{"compound": "SnS2 monolayer in contact with TiS2", "method": "r2SCAN+rVV10", "unrelaxed work of separation [J/m²]": 0.232, "spacing [Å]": 3.30, "work function of the contact [eV]": 5.91, "change of vacuum level on adding the sheet [eV]": -0.129}
{"compound": "TiGe2O6", "space_group": "C2/c, No. 15", "method": "HSE", "electronic permittivity": 3.48, "refractive index": 1.87, "birefringence": 0.089, "reflectance below the gap": 0.091, "electronic polarisability [Å³ per formula unit]": 12.5}
{"compound": "amorphous La59Al31Hf10 oxide", "method": "r2SCAN+rVV10", "remark": "a learned potential made the glass", "electronic dielectric constant": 3.80, "static dielectric constant": 19.9}
{"compound": "HfTa2C2", "space_group": "R-3m", "system": "(01-15) surface", "method": "r²SCAN", "work function [eV]": 4.12}